Formula  Symmetry  Functional  Result
LiMgPdSn-type TiFeCoSn  -  r²SCAN  volume of the unit cell 224.6 Å³; number of atoms in the cell 16; volume per atom 14.04 Å³
Pd  Fm-3m  MEAM (force field)  unit cell volume 58.82 Å³; number of atoms in the cell 4
Cu2CdGeTe3S  Cm  r²SCAN+rVV10  unit cell volume (16 atoms) 412.6 Å³
Ag-Au-Al compound Ag4Au4Al  Cm  GGA-PBEsol  unit cell volume (Z = 2) 298.6 Å³; volume per atom 16.59 Å³
AgSbTi2O6  R3  PBE+U  unit cell volume (hexagonal axes) 415.5 Å³; number of atoms in the cell 30
1T-NbSe2  P-3m1  GFN1-xTB (tight binding)  unit cell volume 51.78 Å³; number of atoms in the cell 3
cesium nitride (CsN2)  I4/mmm  r²SCAN  cell volume V (6 atoms) 154.7 Å³
Y-Zn-Al compound Y2Zn2Al  P4/mbm  GGA-PBEsol  volume of the conventional unit cell (10 atoms) 209.3 Å³; volume per atom 20.93 Å³